Computed values

DFT-r2SCAN predicts that Cs₂TeBrF₆ (No. 225) has a unit cell volume of 987.4 Å³ and a number of formula units Z of 4.
MS2 predicts that TaCo (Pm-3m) (remark: not the ground state) has a conventional cell volume of 28.47 Å³ and a number of formula units Z of 1.
PBE0-1/3 gives Cu₂In₂SeS₃ (No. 5) a unit cell volume of 355.3 Å³ and a number of formula units Z of 2.
r2SCAN+rVV10 gives VHSe₂ (No. 194) a unit cell volume (Z = 2) of 120.5 Å³.
DFT-r2SCAN gives Al3Ni2 (R-3m) a volume of the unit cell (hexagonal axes, Z = 3) of 199.1 Å³.
rev-vdW-DF2 predicts that bcc Fe (Im-3m) has a volume of the unit cell (2 atoms) of 22.14 Å³.
DFT-r2SCAN gives CaZnSbH (No. 166) a unit cell volume (hexagonal axes) of 502.7 Å³, a number of formula units Z of 6 and a volume per atom of 20.95 Å³.
DFT-r2SCAN predicts that Co₂AlSi₂ (No. 164) has a unit cell volume of 60.15 Å³ and a number of atoms in the cell of 5.
r2SCAN+U gives LaCoO₃ (No. 167) a unit-cell volume (hexagonal axes, 30 atoms) of 334.8 Å³.
optB88-vdW gives ScYAsSb (R3m) a unit cell volume (hexagonal axes) of 299.2 Å³, a number of atoms in the cell of 12 and a volume per atom of 24.93 Å³.
DFT-r2SCAN gives TaNbVRh (No. 99) a conventional cell volume of 62.80 Å³ and a number of atoms in the cell of 4.
MACE-MPA-0 (machine-learned potential) predicts that Hf₅Fe₄Ge (No. 123) has a cell volume (10 atoms) of 161.1 Å³.
DFT-PBEsol gives RhNiHg2 (P4/mmm) a cell volume of 62.66 Å³ and a number of atoms in the cell of 4.
rVV10 gives SnMgTiTe4 (R3m) a cell volume (hexagonal axes) of 640.5 Å³ and a number of formula units Z of 3.
r2SCAN+rVV10 predicts that Ba₃Si₂B₆O₁₆ (No. 2) has a cell volume V (Z = 1) of 305.4 Å³ and a volume per atom of 11.31 Å³.
DFT-r2SCAN predicts that Mg2PdZn (Fm-3m) has a cell volume V of 261.3 Å³, a number of atoms in the cell of 16 and a volume per atom of 16.33 Å³.
DFT-r2SCAN gives Sc₂HfAlN (No. 123) a unit-cell volume of 84.50 Å³ and a number of atoms in the cell of 5.
PET-OMat-S (machine-learned potential) predicts that VMnFeMg (No. 131) has a unit-cell volume of 105.4 Å³, a number of atoms in the cell of 8 and a volume per atom of 13.18 Å³.
DFT (LDA) predicts that L12 Pt3Pb (Pm-3m) has a unit cell volume of 66.84 Å³, a number of formula units Z of 1 and a volume per atom of 16.71 Å³.
SevenNet-l3i5 (machine-learned potential) gives W₄GeSi₇ (No. 44) a unit cell volume of 334.2 Å³, a number of formula units Z of 2 and a volume per atom of 13.93 Å³.
DFT-PBE gives kesterite-type Cu₂ZnGeS₄ a conventional cell volume (16 atoms) of 305.9 Å³.
DFT-r2SCAN predicts that ZrNiCu₄ (No. 216) has a unit-cell volume of 311.1 Å³ and a number of atoms in the cell of 24.
PET-OMat-S (machine-learned potential) gives CaNa₂SiSTe₃ (No. 8) a cell volume of 466.2 Å³ and a number of formula units Z of 2.
DFT (LDA) gives Zn₆GeO₈ (No. 225) a unit cell volume of 591.4 Å³ and a number of atoms in the cell of 60.
PET-OMat-S (machine-learned potential) gives Ga₂AsN (No. 115) a unit cell volume of 68.54 Å³, a number of formula units Z of 1 and a volume per atom of 17.14 Å³.
r2SCAN+rVV10+SOC predicts that IrNiSi₂ (No. 25) has a cell volume (4 atoms) of 49.52 Å³.
DFT-r2SCAN gives TmPaTc₂ (No. 225) a cell volume (16 atoms) of 311.5 Å³.
SevenNet-0 (machine-learned potential) gives PbMoF₆ (No. 148) a unit cell volume (hexagonal axes) of 463.4 Å³, a number of formula units Z of 3 and a volume per atom of 19.31 Å³.
WC gives Li2CdI4 (C2/m) a unit cell volume of 459.6 Å³ and a number of formula units Z of 2.
r2SCAN+U gives RbFeF₃ (No. 65) a conventional cell volume of 145.2 Å³ and a number of formula units Z of 2.
AM05 predicts that Al₃NPAs (No. 156) has a unit cell volume of 211.0 Å³ and a number of atoms in the cell of 12.
MACE-MPA-0 (machine-learned potential) predicts that Pb2TeS (P4/mmm) has a volume of the unit cell of 127.0 Å³ and a number of formula units Z of 1.